{"formula": "trigonal Al₂InP₃", "sg": "P3m1", "xc": "PBEsol+D3(BJ)", "unit cell volume [Å³]": 128.9, "number of formula units Z": 1}
{"formula": "cubic Zn₃Ag", "sg": "Pm3̄m", "xc": "r²SCAN", "unit cell volume (Z = 1) [Å³]": 59.16}
{"formula": "Al5As4Bi", "sg": "I-4", "xc": "r²SCAN", "unit cell volume [Å³]": 488.7, "number of atoms in the cell": 20}
{"formula": "monoclinic ZrHg₃Se₂Br₆", "sg": "P2₁/c", "xc": "MACE-MPA-0 (machine-learned potential)", "unit cell volume [Å³]": 793.9, "number of atoms in the cell": 24}
{"formula": "trigonal TlCdKCl₆", "sg": "P312", "xc": "HSE06", "unit cell volume [Å³]": 279.5, "number of formula units Z": 1}
{"formula": "tetragonal In₃Zr₁₂Sc", "sg": "P4/mmm", "xc": "r²SCAN", "unit cell volume (Z = 1) [Å³]": 362.1}
{"formula": "tetragonal Ga₃In₃Pt₂Zr₈", "sg": "I4/mmm", "xc": "HSE06", "unit cell volume [Å³]": 632.5, "number of formula units Z": 2, "volume per atom [Å³]": 19.77}
{"formula": "rock-salt NaBr", "sg": "Fm-3m", "xc": "PET-OMAD-S (machine-learned potential)", "unit cell volume [Å³]": 208.9, "number of atoms in the cell": 8}
{"formula": "cubic trichromium silicide (Cr₃Si)", "sg": "Fm3̄m", "xc": "SevenNet-l3i5 (machine-learned potential)", "unit cell volume (Z = 4) [Å³]": 186.1}
{"formula": "cubic AuCa₂P", "sg": "Fm3̄m", "xc": "r²SCAN", "unit cell volume [Å³]": 361.8, "number of atoms in the cell": 16, "volume per atom [Å³]": 22.61}
{"formula": "orthorhombic NiNbSi", "sg": "Imma", "xc": "SevenNet-l3i5 (machine-learned potential)", "unit cell volume (Z = 4) [Å³]": 160.2}
{"formula": "W2SiP", "sg": "P4mm", "xc": "PBEsol", "unit cell volume (4 atoms) [Å³]": 54.97, "volume per atom [Å³]": 13.74}